Calculated properties

Task: estimate the rVV10 result for rhombohedral Sb4Se3 [R-3m].
Answer: unit-cell volume (hexagonal axes) 1247 Å³ and number of formula units Z 6

Q: What does PBEsol give for monoclinic Ta2Al3 [C2/m]?
A: The unit-cell volume (10 atoms) is 163.3 Å³.

Q: What does r2SCAN give for LiNbWO6 [R3]?
A: The unit-cell volume (hexagonal axes, 27 atoms) is 316.2 Å³ and the volume per atom is 11.71 Å³.

Q: What does rVV10 give for tetragonal LaCoGe [P4/nmm]?
A: The unit-cell volume is 126.6 Å³ and the number of atoms in the cell is 6.

Task: estimate the PBEsol result for tetragonal TbTiSi [P4/nmm].
Answer: unit-cell volume (Z = 2) 117.9 Å³

Task: estimate the r2SCAN result for trigonal SrMg2As2 [P-3m1].
Answer: unit-cell volume (5 atoms) 125.2 Å³

Task: estimate the r2SCAN result for monoclinic La4C7 [P2_1/c].
Answer: unit-cell volume (Z = 2) 387.9 Å³ and volume per atom 17.63 Å³

Task: estimate the HSE06 result for trigonal ScAgTe2 [P3m1].
Answer: unit-cell volume (4 atoms) 117.3 Å³